BaBi$_2$Mo$_4$O$_{16}$ [C2/c] was studied in r²SCAN+rVV10, where its cell volume equals 1299 Å³, its number of atoms in the cell equals 92 and its volume per atom equals 14.12 Å³.
Within r2SCAN meta-GGA, Sr$_2$CuZn$_6$Al [R$\bar{3}$m] is found to have a cell volume V (hexagonal axes, 30 atoms) of 616.2 Å³.
Within HSE12s, PtRh$_3$ [Pm$\bar{3}$m] is found to have a unit cell volume (4 atoms) of 55.15 Å³.
EuMgBi$_2$ [I4/mmm] was studied in HISS, where its volume of the conventional unit cell (Z = 4) equals 499.2 Å³.
SrBaZr$_2$O$_6$ [Fm$\bar{3}$m] was studied in MACE-MPA-0 (machine-learned potential), where its conventional cell volume equals 604.1 Å³ and its number of formula units Z equals 4.
Lu$_2$ZrTaN$_4$ [P2/m] was studied in r2SCAN meta-GGA, where its unit-cell volume (8 atoms) equals 97.02 Å³.
Within r2SCAN meta-GGA, MnSbS$_2$Br [C2/m] is found to have a unit cell volume (20 atoms) of 470.8 Å³.
Ba$_2$BiSbO$_6$ [Cm] was studied in SevenNet-l3i5+D3(BJ) (machine-learned potential), where its cell volume (40 atoms) equals 644.9 Å³.
Within PET-OMat-S (machine-learned potential), CaHF [P4/nmm] is found to have a volume of the unit cell (6 atoms) of 82.62 Å³ and a volume per atom of 13.77 Å³.
SnGeO$_3$ [R32] was studied in DFT (PBE), where its unit-cell volume (hexagonal axes, 30 atoms) equals 388.0 Å³ and its volume per atom equals 12.93 Å³.
Li$_2$BaSe$_2$ [I4/mmm] was studied in PBEsol+D3, where its cell volume equals 220.1 Å³ and its number of formula units Z equals 2.
Within SevenNet-l3i5 (machine-learned potential), WAlS$_4$ [Cmmm] is found to have a cell volume V (Z = 2) of 232.3 Å³ and a volume per atom of 19.36 Å³.
CaPd$_2$As$_2$ [I4/mmm] was studied in MACE-MPA-0 (machine-learned potential), where its volume of the conventional unit cell equals 193.9 Å³ and its number of formula units Z equals 2.
Nb$_{11}$Os [Immm] was studied in SevenNet-0 (machine-learned potential), where its cell volume V equals 428.9 Å³ and its number of atoms in the cell equals 24.
TlAuS$_2$ [C2/c] was studied in r2SCAN meta-GGA, where its unit cell volume equals 453.6 Å³, its number of formula units Z equals 4 and its volume per atom equals 28.35 Å³.
AlBP$_2$ [P$\bar{3}$m1] was studied in PBE+D3(BJ), where its volume of the conventional unit cell (8 atoms) equals 113.8 Å³.
Within r2SCAN meta-GGA, Ca$_2$Pd$_2$Ge [Fdd2] is found to have a unit cell volume of 857.2 Å³ and a number of formula units Z of 8.
Ge3SiO8 [Cmmm] was studied in DFT-LDA, where its unit-cell volume equals 211.0 Å³, its number of formula units Z equals 2 and its volume per atom equals 8.793 Å³.
Within PET-OMat-S (machine-learned potential), Al2Cu [C2/m] is found to have a unit-cell volume of 174.8 Å³ and a number of formula units Z of 4.
CsRb3Cd2Pb2 [Pm] was studied in PET-OMat-S (machine-learned potential), where its unit cell volume equals 372.5 Å³ and its number of formula units Z equals 1.
Within r2SCAN meta-GGA, Mg$_2$Y$_2$MnS$_6$ [C2/m] is found to have a cell volume of 465.6 Å³, a number of formula units Z of 2 and a volume per atom of 21.16 Å³.
RhS2 [P42/mnm] was studied in PET-OMAD-S (machine-learned potential), where its conventional cell volume equals 102.5 Å³ and its number of atoms in the cell equals 6.
Within r²SCAN+U, Ba$_4$Y$_2$Cu$_5$PdO$_{14}$ [Fmmm] is found to have a cell volume V (Z = 4) of 1406 Å³.
ZrTiSnS6 [R3] was studied in r²SCAN+D3(BJ), where its volume of the unit cell (hexagonal axes, Z = 3) equals 587.5 Å³.